| Formula | Space group | System | Method | Remark | Result |
|---|---|---|---|---|---|
| monoclinic CsTeSe3 | P21/c, monoclinic | (10-2) surface plane | the study of adsorption in HSE06 (starting from r2SCAN+rVV10's structures) | at this coverage | H adsorption energy (HSE06) 0.64 eV |
| Nb3GaSi | Cmmm | (001) surface | the study of adsorption in HSE06 (starting from r2SCAN's structures) | - | H adsorption energy (HSE06) -1.049 eV |
| orthorhombic GaNbGe | Cmcm, orthorhombic | (010) surface plane | the study of adsorption in HSE06 (starting from r2SCAN's structures) | - | H adsorption energy (HSE06) -0.07 eV; N adsorption energy (HSE06) 0.30 eV; E_ads(H) − E_ads(N) (HSE06) -0.37 eV |
| triclinic Ba19Se21 | P-1, triclinic | (210) surface plane, slab: large | the study of adsorption in HSE06 (starting from r2SCAN+rVV10's structures) | - | H adsorption energy (HSE06) -0.29 eV |
| orthorhombic HfSbTe | Immm, orthorhombic | (011) surface plane | the study of adsorption in HSE06 (starting from r2SCAN+rVV10's structures) | - | H adsorption energy (HSE06) 0.55 eV |
| orthorhombic AlSr3Sb3 | Cmce, orthorhombic | (010) surface plane, slab: large | the study of adsorption in HSE06 (starting from r2SCAN+rVV10's structures) | at this coverage | H adsorption energy (HSE06) -0.76 eV |